Task: estimate the DFT-r2SCAN result for paired Ag-on-Bi and Bi-on-Ag antisites in monoclinic Ag3BiSe4 in C2/m, monoclinic (charge: 0).
Answer: energy to exchange two nearby atoms 0.50 eV

Q: What does DFT-r2SCAN give for Ba and Ru on each other's sites in Ba4Ru3O10 in Cmce (charge: 0) (remark: ends as another defect, in which an exchanged atom lies far from the site that it was given)?
A: The energy to exchange two nearby atoms is 4.99 eV.

Task: estimate the DFT-r2SCAN result for paired Ag-on-In and In-on-Ag antisites in orthorhombic BaAg5In in Pnma, orthorhombic (charge: 0).
Answer: energy to exchange two nearby atoms 0.26 eV

Task: estimate the DFT-r2SCAN result for paired Cu-on-Ni and Ni-on-Cu antisites in cubic Ni3Cu in Pm-3m, cubic (charge: 0).
Answer: energy to exchange two nearby atoms -0.13 eV

Task: estimate the DFT-r2SCAN result for paired Ba-on-Si and Si-on-Ba antisites in orthorhombic BaSi in Cmcm, orthorhombic (charge: 0) (remark: ends as another defect, in which an exchanged atom lies far from the site that it was given).
Answer: energy to exchange two nearby atoms 4.29 eV

Q: What does DFT-r2SCAN give for paired Si-on-Y and Y-on-Si antisites in AlB2-type YSi2 (charge: 0)?
A: The energy to exchange two nearby atoms is 3.81 eV.

Task: estimate the DFT-r2SCAN result for paired Ca-on-Ge and Ge-on-Ca antisites in orthorhombic Ca2Ge (charge: 0).
Answer: energy to exchange two nearby atoms 5.07 eV

Task: estimate the DFT-r2SCAN result for paired Al-on-Ga and Ga-on-Al antisites in trigonal ordered AgGa0.5Al0.5O2 in P-3m1, trigonal (charge: 0).
Answer: energy to exchange two nearby atoms -0.10 eV

Task: estimate the DFT-r2SCAN result for Ba and Sr on each other's sites in BaSrTi2O6 in P4/mmm (charge: 0).
Answer: energy to exchange two nearby atoms 0.14 eV